First-principles data

LaCuO3 (space group Pbcm, orthorhombic) | r²SCAN+D3(BJ) | volume of the conventional unit cell (20 atoms) 275.0 Å³
Cd4As2S (space group P3m1, trigonal) | DFT-PBE | volume of the conventional unit cell 212.1 Å³ | number of formula units Z 1
Ti7Ni6 (space group R-3m, rhombohedral) | DFT-HSE06 | volume of the conventional unit cell (hexagonal axes) 527.1 Å³ | number of formula units Z 3 | volume per atom 13.52 Å³
CoFe3Ni8 (space group Fmmm, orthorhombic) | PET-OMat-S (machine-learned potential) | volume of the conventional unit cell 527.8 Å³ | number of formula units Z 4
K2W(O2)4 (space group R-3c, rhombohedral) | DFT-r2SCAN | volume of the conventional unit cell (hexagonal axes) 2952 Å³ | number of formula units Z 18 | volume per atom 14.91 Å³
Cd5SnS5Se (space group P3m1, trigonal) | MACE-MPA-0 (machine-learned potential) | volume of the conventional unit cell (Z = 1) 263.0 Å³
ScP (space group Fm-3m) | DFT (LDA) | volume of the conventional unit cell (Z = 4) 141.3 Å³
Na2PdSn2 (space group I41/a, tetragonal) | DFT-r2SCAN | volume of the conventional unit cell (Z = 8) 904.8 Å³
Fe3RuSi4 (space group Cmmm, orthorhombic) | DFT-r2SCAN | volume of the conventional unit cell 172.8 Å³ | number of atoms in the cell 16 | volume per atom 10.80 Å³
Mn2SO4F2 (space group C2/c) | PBE+U | volume of the conventional unit cell 400.3 Å³ | number of atoms in the cell 36
Hg3PbSe4 (space group P-43m, cubic) | r²SCAN+rVV10+SOC | volume of the conventional unit cell (Z = 1) 248.8 Å³
rock-salt neodymium nitride | r²SCAN+rVV10 | volume of the conventional unit cell 136.5 Å³ | number of formula units Z 4
Cd5MgS3Se3 (space group P3m1, trigonal) | DFT-PBEsol | volume of the conventional unit cell 312.1 Å³ | number of formula units Z 1
Na2Pd3Se4 (space group Fmmm, orthorhombic) | HISS | volume of the conventional unit cell (36 atoms) 837.6 Å³ | volume per atom 23.27 Å³
TaMo2Co8Ni (space group Pmm2) | DFT-PBE | volume of the conventional unit cell (Z = 1) 141.1 Å³ | volume per atom 11.76 Å³
Y2RuFeSi2 (space group P-4m2, tetragonal) | DFT-PBEsol | volume of the conventional unit cell (6 atoms) 107.7 Å³ | volume per atom 17.96 Å³
thallium gallium diselenide (space group I4/mcm, tetragonal) | DFT-r2SCAN | volume of the conventional unit cell (Z = 4) 426.9 Å³
CuIrAl10 (space group Pmmm, orthorhombic) | DFT-r2SCAN | volume of the conventional unit cell (12 atoms) 181.1 Å³
Cs2NbBr6 (space group I4/mmm, tetragonal) | r²SCAN+rVV10 | volume of the conventional unit cell (Z = 2) 613.1 Å³
Rb2LiTl2Cl5 (space group P4/m, tetragonal) | r²SCAN+rVV10 | volume of the conventional unit cell (20 atoms) 546.8 Å³
silicon carbide (space group Ama2, orthorhombic) | DFT-PBEsol | volume of the conventional unit cell (Z = 8) 177.1 Å³ | volume per atom 11.07 Å³
BaAlSi (space group P-6m2) | PBE+D3(BJ) | volume of the conventional unit cell (Z = 1) 81.13 Å³
CdBe3STe3 (space group R3m, rhombohedral) | r²SCAN+rVV10 | volume of the conventional unit cell (hexagonal axes) 551.0 Å³ | number of formula units Z 3
SrCd5Zn2 (space group Immm, orthorhombic) | DFT-r2SCAN | volume of the conventional unit cell 362.6 Å³ | number of formula units Z 2 | volume per atom 22.66 Å³